Simulation summary

Sr<sub>2</sub>Ru<sub>3</sub>O<sub>10</sub> (#2) | r2SCAN shifted to the HSE06 gap | refractive index at long wavelengths 2.79 | electronic permittivity 7.76 | refractive index at 589 nm 3.27 | birefringence at long wavelengths 0.313 | birefringence at 589 nm 0.544 | onset of direct absorption at 1 per μm 1.72 eV